Simulation summary

We ran DFT (PBEsol) on Pb (space group Fm-3m) and found that its volume of the conventional unit cell is 119.5 Å³ and its number of atoms in the cell is 4. We ran DFT (r2SCAN) on LaRu2BiO6 (space group R32) and found that its volume of the conventional unit cell (hexagonal axes, Z = 3) is 369.1 Å³. We ran SevenNet-l3i5+D3(BJ) (machine-learned potential) on Mg2CdTeO6 (space group R3) and found that its volume of the conventional unit cell (hexagonal axes, Z = 3) is 349.1 Å³. We ran DFT (PBEsol) on Y2TaNbSe8 (space group C2) and found that its volume of the conventional unit cell (24 atoms) is 572.4 Å³ and its volume per atom is 23.85 Å³. We ran DFT (r2SCAN) on Ca2Ge3 (space group C2/m) and found that its volume of the conventional unit cell is 244.9 Å³, its number of formula units Z is 2 and its volume per atom is 24.49 Å³. When GaSb (space group Fm-3m) is calculated with DFT (PBEsol), the volume of the conventional unit cell is 184.9 Å³ and the number of atoms in the cell is 8. When double perovskite Cs2AgInF6 (space group Fm-3m) is calculated with SevenNet-0+D3(BJ) (machine-learned potential), the volume of the conventional unit cell is 765.9 Å³ and the number of atoms in the cell is 40. We ran PET-OMat-S (machine-learned potential) on Co4CdInGe4 (space group C2/m) and found that its volume of the conventional unit cell is 309.9 Å³ and its number of formula units Z is 2. When MgGa2SnO6 (space group R3) is calculated with DFT (r2SCAN), the volume of the conventional unit cell (hexagonal axes, 30 atoms) is 313.3 Å³ and the volume per atom is 10.44 Å³. When MoAg2 (space group Immm) is calculated with PET-OMat-S (machine-learned potential), the volume of the conventional unit cell is 100.8 Å³ and the number of atoms in the cell is 6. We ran DFT (r2SCAN) on CsNi3Sn5 (space group P6/mmm) and found that its volume of the conventional unit cell (Z = 1) is 235.3 Å³. We ran DFT (r2SCAN) on Y5Hf3N8 (space group P4/mmm) and found that its volume of the conventional unit cell is 213.0 Å³ and its number of formula units Z is 1. We ran r2SCAN+rVV10 on K2ZrI4Cl2 (space group C2/m) and found that its volume of the conventional unit cell (Z = 2) is 648.2 Å³. When SrCdAsI (space group R-3m) is calculated with HSE06+D3(BJ), the volume of the conventional unit cell (hexagonal axes, 24 atoms) is 737.5 Å³. When Cd5S3Te2 (space group R3m) is calculated with DFT (PBEsol), the volume of the conventional unit cell (hexagonal axes) is 846.7 Å³ and the number of formula units Z is 3. We ran HSE06+D3(BJ) on C20H14N2O8 (space group P-1) and found that its volume of the conventional unit cell (Z = 1) is 430.3 Å³ and its volume per atom is 9.780 Å³.